Compound  Symmetry  Case  Method  Result
monoclinic Cu₂In₂SSe₃  C2, #5  +1.5% equibiaxial strain in (100)  LDA  maximum distance from Se to its first-shell neighbors 2.604 Å; εzz (z normal to the (100) plane) -2.060 %
marcasite-type FeSe2  Pnnm  -2% uniaxial strain along [001]  PBEsol  maximum distance from Se to its first-shell neighbors 2.562 Å; mean transverse strain ε_trans 0.512 %
orthorhombic tantalum tungsten rhenium selenide TaW₂ReSe₈  Pmm2, #25  -  PBE+D3(BJ)  maximum distance from Se to its first-shell neighbors 2.567 Å